Compound; Space group; Functional; Remark; Result
KAuC2N2; R-3m; DFT (PBEsol); doubtful: two programs disagree under PBEsol; "volume of the unit cell (hexagonal axes) 403.3 Å³; number of atoms in the cell 18"
KFe2Ge3O8(OH)3; P63/m; r2SCAN+U; -; unit-cell volume (Z = 2) 389.2 Å³
Mn3Fe3Sn2; P-6m2; MACE-MPA-0 (machine-learned potential); -; "unit cell volume 115.0 Å³; number of formula units Z 1"
CdSnPSb; R3m; DFT (PBEsol); -; "unit cell volume (hexagonal axes) 359.0 Å³; number of formula units Z 3"
C12H9CdN3O4; P-1; r2SCAN+rVV10; -; "cell volume V 564.9 Å³; number of atoms in the cell 58; volume per atom 9.740 Å³"
CoFe3PtNi3; Cm; DFT (r2SCAN); -; cell volume V (Z = 2) 189.0 Å³
Lu2PtPd; Fm-3m; OFR2; -; "cell volume 311.3 Å³; number of atoms in the cell 16"
TaW2BP2; Amm2; DFT (PBE); -; "cell volume 327.1 Å³; number of atoms in the cell 24"
L10 CoNi; -; DFT-LDA; -; "unit cell volume (Z = 1) 20.07 Å³; volume per atom 10.04 Å³"
Pd3BeH; P4/mmm; DFT (r2SCAN); -; "unit cell volume 54.65 Å³; number of formula units Z 1"
Ta4AsSe; P4mm; DFT (r2SCAN); -; "unit cell volume 112.8 Å³; number of formula units Z 1"
VMo5Ge2; P-4m2; MS-B86bl; -; "cell volume 117.6 Å³; number of formula units Z 1"
Ti4O5; I4/m; r2SCAN+rVV10; -; "cell volume V (Z = 2) 178.7 Å³; volume per atom 9.930 Å³"
K2PbMnV2O8; P-3m1; DFT (PBEsol); -; cell volume (14 atoms) 195.5 Å³
MgFeGa; P4/nmm; DFT (r2SCAN); -; unit-cell volume (6 atoms) 96.00 Å³
Sr2Ir2O7; Fd-3m; DFT (r2SCAN); -; "conventional cell volume 1134 Å³; number of formula units Z 8"